First-principles data

compound; symmetry; system; method; remark; result
Ba₂OSe; Pmn2₁, No. 31; point defect N_Se; hybrid DFT (HSE06); -; "(+/0) level relative to the valence band maximum 0.70 eV; (+/0) level's depth below the conduction band minimum 2.20 eV; (0/−) level relative to the valence band maximum 1.58 eV; (0/−) level's depth below the conduction band minimum 1.32 eV"
ordered W₀.₅Mo₀.₅S₂; P-6m2, No. 187; point defect S_W; hybrid DFT (HSE06); -; "(0/−) level relative to the valence band maximum 1.00 eV; (0/−) level's depth below the conduction band minimum 0.37 eV"
Mg₂ZnSeS₂; Cmc2₁, No. 36; point defect Li_Zn; r2SCAN with HSE06 band edges; further charges may be stable; "(0/−) level relative to the valence band maximum 1.13 eV; (0/−) level's depth below the conduction band minimum 2.68 eV"
MgZn3Se4; P-43m; Al on Zn's site; DD-RSH-CAM; -; "(+/0) level relative to the valence band maximum 3.31 eV; (+/0) level's depth below the conduction band minimum 0.03 eV"
BaMgBiF; P4/nmm, No. 129; point defect V_Bi; r2SCAN+rVV10 with HSE06 band edges; -; "(2+/+) level relative to the valence band maximum 0.07 eV; (2+/+) level's depth below the conduction band minimum 1.43 eV; (+/0) level relative to the valence band maximum 1.14 eV; (+/0) level's depth below the conduction band minimum 0.36 eV"
cubic Y₂O₃; -; Si_Y–N_O center; DFT (r2SCAN); -; "(4+/3+) level relative to the valence band maximum 0.68 eV; (3+/2+) level relative to the valence band maximum 1.13 eV; (2+/+) level relative to the valence band maximum 1.07 eV; (+/0) level relative to the valence band maximum 1.61 eV; (0/2−) level relative to the valence band maximum 4.15 eV"
Ca₂Ge₃O₈; C2/m, No. 12; point defect V_O, site 8j at 0.1 0.22 0.89; hybrid DFT (HSE06); further charges may be stable; "(2+/0) level relative to the valence band maximum 2.93 eV; (2+/0) level's depth below the conduction band minimum 2.13 eV"
AgCuAl₂S₄; I-42m, No. 121; point defect Sr_Ag; hybrid DFT (HSE06); -; "(+/0) level relative to the valence band maximum 2.52 eV; (+/0) level's depth below the conduction band minimum 0.06 eV"
rhombohedral AgBiSe₂; -; point defect Agᵢ; r2SCAN with HSE06 band edges; -; "(+/0) level relative to the valence band maximum 0.72 eV; (+/0) level's depth below the conduction band minimum 0.00 eV"
pyrite-type SnO2; Pa-3; Al on Sn's site; r2SCAN with HSE06 band edges; further charges may be stable; "(2+/+) level relative to the valence band maximum 0.91 eV; (2+/+) level's depth below the conduction band minimum 1.66 eV"
Pb4O(BO3)(PO4); P21/c; interstitial H; hybrid DFT (HSE06); -; "(+/−) level relative to the valence band maximum 2.67 eV; (+/−) level's depth below the conduction band minimum 1.24 eV"
C18H15CrNO3; P-1; N vacancy; DD-RSH-CAM; further charges may be stable; "(0/−) level relative to the valence band maximum 3.50 eV; (0/−) level's depth below the conduction band minimum 2.27 eV"
CaSc₂TiO₆; R3, No. 146; point defect Ti_Sc, site 3a at 0 0 0.22; DD-RSH-CAM; further charges may be stable; (+/0) level relative to the valence band maximum 4.59 eV
AlTaO₄; I4₁md, No. 109; point defect Si_Al; r2SCAN with HSE06 band edges; further charges may be stable; "(+/0) level relative to the valence band maximum 3.50 eV; (+/0) level's depth below the conduction band minimum 0.77 eV"
Ba4TiN4; P-1; S on N's site, site 2i at 0.08 0.64 0.14; hybrid DFT (HSE06); -; "(+/0) level relative to the valence band maximum 1.26 eV; (+/0) level's depth below the conduction band minimum 0.41 eV"
Sr₂NdTaO₆; P2₁/c, No. 14; point defect Sr_Nd; hybrid DFT (HSE06); 4f levels left out; "(+/−) level relative to the valence band maximum 0.88 eV; (+/−) level's depth below the conduction band minimum 4.39 eV"